First-principles data

Task: estimate the r2SCAN meta-GGA result for monoclinic CoLa₂Ge [No. 11].
Answer: energy above the ground-state hull 161 meV atom⁻¹, cohesive energy Ec 4.55 eV atom⁻¹, DOS at EF 0.72 per eV per atom, γ_band 6.80 mJ/(mol K²) and density 6.55 g/cm3

Q: What does r2SCAN meta-GGA give for tetragonal In₂CuRh₄Sc [No. 123]?
A: The energy above the ground-state hull is 8 meV atom⁻¹, the cohesive energy Ec is 4.90 eV atom⁻¹, the DOS at EF is 0.40 per eV per atom, the γ_band is 7.60 mJ/(mol K²) and the density is 10.08 g/cm3.

Task: estimate the r2SCAN+rVV10 result for monoclinic PdCoSe₄ [No. 10].
Answer: energy above the ground-state hull 16 meV atom⁻¹, cohesive energy Ec 3.70 eV atom⁻¹, DOS at EF 0.27 per eV per atom, γ_band 3.78 mJ/(mol K²) and density 7.09 g/cm3

Q: What does r2SCAN meta-GGA give for hexagonal CuCeGe [No. 194]?
A: The energy above the ground-state hull is 0.0 meV atom⁻¹, the cohesive energy Ec is 4.61 eV atom⁻¹, the DOS at EF is 0.29 per eV per atom, the γ_band is 2.07 mJ/(mol K²) and the density is 7.22 g/cm3.

Q: What does r2SCAN meta-GGA give for rhombohedral ZnFe₈Sc₃ [No. 160]?
A: The energy above the ground-state hull is 58 meV atom⁻¹, the cohesive energy Ec is 4.34 eV atom⁻¹, the DOS at EF is 0.51 per eV per atom, the γ_band is 14.4 mJ/(mol K²) and the density is 6.30 g/cm3.

Task: estimate the r2SCAN meta-GGA result for tetragonal Cu₂Ni₅Nb [No. 139].
Answer: energy above the ground-state hull 28 meV atom⁻¹, cohesive energy Ec 4.80 eV atom⁻¹, DOS at EF 0.43 per eV per atom, γ_band 8.16 mJ/(mol K²) and density 9.28 g/cm3

Task: estimate the r2SCAN meta-GGA result for Mg5In3 [Fmmm].
Answer: energy above the ground-state hull 10 meV atom⁻¹, cohesive energy Ec 2.09 eV atom⁻¹, DOS at EF 0.35 per eV per atom, γ_band 6.64 mJ/(mol K²) and density 4.29 g/cm3

Task: estimate the r2SCAN meta-GGA result for tetragonal Zn₈Ir₄Mg [No. 139].
Answer: energy above the ground-state hull 50 meV atom⁻¹, cohesive energy Ec 3.50 eV atom⁻¹, DOS at EF 0.29 per eV per atom, γ_band 8.8 mJ/(mol K²), density 10.88 g/cm3 and ΔEf with SOC -0.262 eV atom⁻¹

Task: estimate the r2SCAN meta-GGA result for orthorhombic OsLu₃ [No. 62].
Answer: energy above the ground-state hull 0.0 meV atom⁻¹, cohesive energy Ec 5.59 eV atom⁻¹, DOS at EF 0.62 per eV per atom, γ_band 5.80 mJ/(mol K²), density 12.2 g/cm3 and ΔEf with SOC -0.310 eV atom⁻¹

Task: estimate the r2SCAN meta-GGA result for Sc3Mn2IrGe3 [Amm2].
Answer: energy above the ground-state hull 0.0 meV atom⁻¹, cohesive energy Ec 4.96 eV atom⁻¹, DOS at EF 0.44 per eV per atom, γ_band 9.27 mJ/(mol K²), density 7.10 g/cm3 and ΔEf with SOC -0.813 eV atom⁻¹

Task: estimate the r2SCAN meta-GGA result for hexagonal AuMg₃ [No. 185].
Answer: energy above the ground-state hull 0.0 meV atom⁻¹, cohesive energy Ec 2.57 eV atom⁻¹, DOS at EF 0.28 per eV per atom, γ_band 2.64 mJ/(mol K²), density 5.64 g/cm3 and ΔEf with SOC -0.454 eV atom⁻¹

Task: estimate the r2SCAN meta-GGA result for rhombohedral Mg₉SrBa₂ [No. 166].
Answer: energy above the ground-state hull 31 meV atom⁻¹, cohesive energy Ec 1.83 eV atom⁻¹, DOS at EF 0.74 per eV per atom, γ_band 20.9 mJ/(mol K²) and density 2.59 g/cm3

Task: estimate the r2SCAN meta-GGA result for rhombohedral AlIr₃Pu₂ [No. 166].
Answer: energy above the ground-state hull 0.0 meV atom⁻¹, cohesive energy Ec 6.10 eV atom⁻¹, DOS at EF 0.92 per eV per atom, γ_band 13.08 mJ/(mol K²), density 16.97 g/cm3 and ΔEf with SOC -0.888 eV atom⁻¹

Q: What does r2SCAN+rVV10 give for tetragonal samarium ditelluride (SmTe₂) [No. 129] (remark: 4f levels left out)?
A: The energy above the ground-state hull is 16 meV atom⁻¹, the DOS at EF is 0.18 per eV per atom, the γ_band is 1.26 mJ/(mol K²), the density is 7.53 g/cm3 and the ΔEf with SOC is -1.445 eV atom⁻¹.

Task: estimate the r2SCAN meta-GGA result for orthorhombic RhRuY [No. 74].
Answer: energy above the ground-state hull 43 meV atom⁻¹, cohesive energy Ec 5.83 eV atom⁻¹, DOS at EF 0.74 per eV per atom, γ_band 5.25 mJ/(mol K²) and density 9.18 g/cm3

Q: What does r2SCAN+rVV10 give for monoclinic HfCeK₂S₄ [No. 10]?
A: The energy above the ground-state hull is 63 meV atom⁻¹, the cohesive energy Ec is 5.03 eV atom⁻¹, the DOS at EF is 0.38 per eV per atom, the γ_band is 7.28 mJ/(mol K²), the density is 4.42 g/cm3 and the ΔEf with SOC is -1.874 eV atom⁻¹.

Q: What does r2SCAN meta-GGA give for tetragonal AuPdFe [No. 107]?
A: The energy above the ground-state hull is 44 meV atom⁻¹, the cohesive energy Ec is 4.13 eV atom⁻¹, the DOS at EF is 0.73 per eV per atom, the γ_band is 5.16 mJ/(mol K²), the density is 13.25 g/cm3 and the ΔEf with SOC is -0.076 eV atom⁻¹.

Task: estimate the r2SCAN meta-GGA result for monoclinic GaZn₆AuBa₂ [No. 12].
Answer: energy above the ground-state hull 99 meV atom⁻¹, cohesive energy Ec 2.21 eV atom⁻¹, DOS at EF 0.40 per eV per atom, γ_band 9.3 mJ/(mol K²), density 6.81 g/cm3 and ΔEf with SOC -0.304 eV atom⁻¹

Task: estimate the r2SCAN meta-GGA result for LiTlOs2O8 [C2/m].
Answer: energy above the ground-state hull 47 meV atom⁻¹, cohesive energy Ec 4.72 eV atom⁻¹, DOS at EF 0.05 per eV per atom, γ_band 1.4 mJ/(mol K²), density 6.08 g/cm3 and ΔEf with SOC -1.154 eV atom⁻¹

Q: What does r2SCAN meta-GGA give for Co2Ni5 [C2/c]?
A: The energy above the ground-state hull is 30 meV atom⁻¹, the cohesive energy Ec is 4.66 eV atom⁻¹, the DOS at EF is 1.10 per eV per atom, the γ_band is 18.06 mJ/(mol K²) and the density is 9.23 g/cm3.

Q: What does r2SCAN meta-GGA give for Y5Mg4Au [P4/mmm]?
A: The energy above the ground-state hull is 22 meV atom⁻¹, the cohesive energy Ec is 3.36 eV atom⁻¹, the DOS at EF is 0.78 per eV per atom, the γ_band is 18.3 mJ/(mol K²), the density is 4.61 g/cm3 and the ΔEf with SOC is -0.280 eV atom⁻¹.

Q: What does r2SCAN meta-GGA give for Zr2Pd3In [P-3m1]?
A: The energy above the ground-state hull is 62 meV atom⁻¹, the cohesive energy Ec is 5.04 eV atom⁻¹, the DOS at EF is 0.62 per eV per atom, the γ_band is 8.76 mJ/(mol K²) and the density is 9.33 g/cm3.

Task: estimate the r2SCAN meta-GGA result for rhombohedral In₂Au₉La [No. 166].
Answer: energy above the ground-state hull 100 meV atom⁻¹, cohesive energy Ec 3.58 eV atom⁻¹, DOS at EF 0.42 per eV per atom, γ_band 11.8 mJ/(mol K²), density 14.36 g/cm3 and ΔEf with SOC -0.292 eV atom⁻¹

Task: estimate the r2SCAN meta-GGA result for tetragonal Ga₃InAu₄Sr₂ [No. 115].
Answer: energy above the ground-state hull 6 meV atom⁻¹, cohesive energy Ec 3.45 eV atom⁻¹, DOS at EF 0.41 per eV per atom, γ_band 9.7 mJ/(mol K²), density 9.63 g/cm3 and ΔEf with SOC -0.651 eV atom⁻¹

Task: estimate the r2SCAN meta-GGA result for hexagonal NiTb₂As₂ [No. 194].
Answer: energy above the ground-state hull 28 meV atom⁻¹, DOS at EF 0.23 per eV per atom, γ_band 2.75 mJ/(mol K²) and density 8.44 g/cm3

Q: What does r2SCAN meta-GGA give for orthorhombic Zn₂Rh₂Ba [No. 70]?
A: The energy above the ground-state hull is 72 meV atom⁻¹, the cohesive energy Ec is 3.52 eV atom⁻¹, the DOS at EF is 0.36 per eV per atom, the γ_band is 4.20 mJ/(mol K²) and the density is 7.58 g/cm3.

Q: What does r2SCAN meta-GGA give for trigonal PtPdGe₂ [No. 164]?
A: The energy above the ground-state hull is 69 meV atom⁻¹, the cohesive energy Ec is 4.78 eV atom⁻¹, the DOS at EF is 0.45 per eV per atom, the γ_band is 4.24 mJ/(mol K²), the density is 10.88 g/cm3 and the ΔEf with SOC is -0.380 eV atom⁻¹.

Q: What does r2SCAN meta-GGA give for tetragonal IrFe₂Hf₃ [No. 123]?
A: The energy above the ground-state hull is 85 meV atom⁻¹, the cohesive energy Ec is 6.37 eV atom⁻¹, the DOS at EF is 0.40 per eV per atom, the γ_band is 5.70 mJ/(mol K²), the density is 14.33 g/cm3 and the ΔEf with SOC is -0.457 eV atom⁻¹.

Task: estimate the r2SCAN meta-GGA result for orthorhombic Au₃Lu [No. 59].
Answer: energy above the ground-state hull 0.0 meV atom⁻¹, cohesive energy Ec 4.39 eV atom⁻¹, DOS at EF 0.33 per eV per atom, γ_band 3.08 mJ/(mol K²), density 16.71 g/cm3 and ΔEf with SOC -0.746 eV atom⁻¹

Q: What does r2SCAN meta-GGA give for CaIrGe [P21/c]?
A: The energy above the ground-state hull is 52 meV atom⁻¹, the cohesive energy Ec is 5.06 eV atom⁻¹, the DOS at EF is 0.31 per eV per atom, the γ_band is 2.19 mJ/(mol K²), the density is 8.47 g/cm3 and the ΔEf with SOC is -0.684 eV atom⁻¹.

Task: estimate the r2SCAN meta-GGA result for monoclinic Sn₃AgCa₃ [No. 12].
Answer: energy above the ground-state hull 0.0 meV atom⁻¹, cohesive energy Ec 3.37 eV atom⁻¹, DOS at EF 0.24 per eV per atom, γ_band 3.99 mJ/(mol K²), density 4.95 g/cm3 and ΔEf with SOC -0.674 eV atom⁻¹

Task: estimate the r2SCAN meta-GGA result for tetragonal ZrMgSb [No. 129].
Answer: energy above the ground-state hull 0.0 meV atom⁻¹, cohesive energy Ec 3.95 eV atom⁻¹, DOS at EF 0.24 per eV per atom, γ_band 1.68 mJ/(mol K²), density 5.64 g/cm3 and ΔEf with SOC -0.638 eV atom⁻¹